Simulation summary

Formula; Symmetry; Case; Functional; Energy per atom referenced to the Cm-ordered phase with 58% unlike pairs [meV atom⁻¹]
monoclinic InGaSb2; Cm; Cm order with 54% unlike pairs; DFT (PBEsol); 5.190